First-principles data

Compound  Space group  Method  Remark  Total spin moment [μB/formula unit]
Mn$_{12}$Ge$_{11}$SiO$_{36}$  P1  HSE  the magnetic order is undecided  0.00
double perovskite In$_2$MnNiO$_6$  -  r2SCAN+U  -  5.0
Ni$_7$Mn$_3$Th$_2$  P$\bar{6}$2m  r²SCAN  -  0.00
MgTiPt2  Fm-3m  r²SCAN  -  0.00
SnRhTh  P$\bar{6}$2m  r²SCAN  -  0.00
NiNb$_3$Si$_3$  Immm  r²SCAN  -  0.00
ReSnS$_4$  C2/m  rVV10  another spin order may be lower  0.92
Ca$_2$NF  I4$_1$/amd  r2SCAN+rVV10  -  0.00
ZrNbAs  I4/mmm  r²SCAN  -  0.00
PtYGe  Imm2  r²SCAN  -  0.00
Cu$_3$PdCa$_4$  Pmm2  DFT-LDA  -  0.00
Sn$_2$Pd$_2$Eu  P4/nmm  GGA-PBEsol  other calculations of this phase find no net moment  6.88